Simulation summary

B₅BaKO₉ in P2₁/c, monoclinic, T = 600 K; DFT (r2SCAN); phonon thermal conductivity 1.2 W m-1 K-1; lattice thermal conductivity without isotope scattering 1.2 W m-1 K-1; κ_lat (grain size 100 nm) 1.1 W m-1 K-1; lattice contribution to the thermal diffusivity 0.45 mm²/s; isochoric volumetric heat capacity 2.66 MJ/(m³ K); heat-capacity-weighted mean anharmonic linewidth relative to frequency (%) 5.9
CoMn₂Sn in Imm2, orthorhombic, T = 300 K; DFT (r2SCAN) (remark: metallic, and in good metals electrons carry most of the heat; the lattice part leaves out scattering by electrons, so may be too high); phonon thermal conductivity 3.9 W m-1 K-1; lattice thermal conductivity without isotope scattering 3.9 W m-1 K-1; κ_lat (grain size 100 nm) 3.3 W m-1 K-1; lattice contribution to the thermal diffusivity 1.5 mm²/s; isochoric volumetric heat capacity 2.60 MJ/(m³ K); heat-capacity-weighted mean anharmonic linewidth relative to frequency (%) 2.2
OSbYZn in P4/nmm, tetragonal, T = 600 K; DFT (r2SCAN); lattice thermal conductivity along the a axis 1.7 W m-1 K-1; κ_lat (b axis) 1.7 W m-1 K-1; c-axis lattice thermal conductivity 0.81 W m-1 K-1
Ge₃O₄ in P4₂/mbc, tetragonal, T = 300 K; DFT (r2SCAN); phonon thermal conductivity 9.6 W m-1 K-1; lattice thermal conductivity without isotope scattering 9.8 W m-1 K-1; κ_lat (grain size 100 nm) 5.3 W m-1 K-1; lattice contribution to the thermal diffusivity 3.9 mm²/s; isochoric volumetric heat capacity 2.46 MJ/(m³ K); heat-capacity-weighted mean anharmonic linewidth relative to frequency (%) 1.9
I₂O₇Ti in Cmc2₁, orthorhombic, T = 300 K; r²SCAN+rVV10; phonon thermal conductivity 3.2 W m-1 K-1; lattice thermal conductivity without isotope scattering 3.2 W m-1 K-1; κ_lat (grain size 100 nm) 2.5 W m-1 K-1; lattice contribution to the thermal diffusivity 1.5 mm²/s; isochoric volumetric heat capacity 2.14 MJ/(m³ K); heat-capacity-weighted mean anharmonic linewidth relative to frequency (%) 2.5
Chevrel-phase Mo₃Te₄, T = 300 K; DFT (r2SCAN) (remark: metallic, and in good metals electrons carry most of the heat; the lattice part leaves out scattering by electrons, so may be too high); lattice thermal conductivity along the a axis 4.8 W m-1 K-1; κ_lat (b axis) 4.8 W m-1 K-1; c-axis lattice thermal conductivity 4.7 W m-1 K-1
KScTeSe in R3m, at 300 K; r²SCAN+rVV10; phonon thermal conductivity 3.7 W m-1 K-1; lattice thermal conductivity without isotope scattering 3.7 W m-1 K-1; κ_lat (grain size 100 nm) 3.0 W m-1 K-1; lattice contribution to the thermal diffusivity 2.6 mm²/s; isochoric volumetric heat capacity 1.39 MJ/(m³ K); heat-capacity-weighted mean anharmonic linewidth relative to frequency (%) 1.8
alpha-SV₃, T = 600 K; DFT (r2SCAN) (remark: metallic, and in good metals electrons carry most of the heat; by r2SCAN, their part is 3.9 W/(m K) at 300 K; the lattice part leaves out scattering by electrons, so may be too high); lattice thermal conductivity along the a axis 4.9 W m-1 K-1; κ_lat (b axis) 4.9 W m-1 K-1; c-axis lattice thermal conductivity 5.9 W m-1 K-1
Ca₃GaNa₃P₄ in P6₃mc, hexagonal, T = 600 K; DFT (r2SCAN); phonon thermal conductivity 1.1 W m-1 K-1; lattice thermal conductivity without isotope scattering 1.1 W m-1 K-1; κ_lat (grain size 100 nm) 0.97 W m-1 K-1; lattice contribution to the thermal diffusivity 0.63 mm²/s; isochoric volumetric heat capacity 1.76 MJ/(m³ K); heat-capacity-weighted mean anharmonic linewidth relative to frequency (%) 6.8
InSSe in P2₁/c, monoclinic, T = 300 K; r²SCAN+rVV10; phonon thermal conductivity 2.1 W m-1 K-1; lattice thermal conductivity without isotope scattering 2.1 W m-1 K-1; κ_lat (grain size 100 nm) 1.5 W m-1 K-1; lattice contribution to the thermal diffusivity 1.4 mm²/s; isochoric volumetric heat capacity 1.50 MJ/(m³ K); heat-capacity-weighted mean anharmonic linewidth relative to frequency (%) 2.7
Fe(SeO4)F in P-1, at 300 K; r²SCAN+U; phonon thermal conductivity 3.8 W m-1 K-1; lattice thermal conductivity without isotope scattering 3.8 W m-1 K-1; κ_lat (grain size 100 nm) 3.0 W m-1 K-1; lattice contribution to the thermal diffusivity 1.7 mm²/s; isochoric volumetric heat capacity 2.31 MJ/(m³ K); heat-capacity-weighted mean anharmonic linewidth relative to frequency (%) 2.5
Tb2S3 in Pnma, at 600 K; DFT (r2SCAN); phonon thermal conductivity 1.4 W m-1 K-1; lattice thermal conductivity without isotope scattering 1.4 W m-1 K-1; κ_lat (grain size 100 nm) 1.2 W m-1 K-1; lattice contribution to the thermal diffusivity 0.73 mm²/s; isochoric volumetric heat capacity 1.86 MJ/(m³ K); heat-capacity-weighted mean anharmonic linewidth relative to frequency (%) 4.7